Computed values

formula  symmetry  case  method  ⟨δ⟩ relative to CaSnO3 or SnO2 [mm/s]
Ca2NiIrSn4  Amm2  119Sn Mössbauer spectrum  r2SCAN  1.89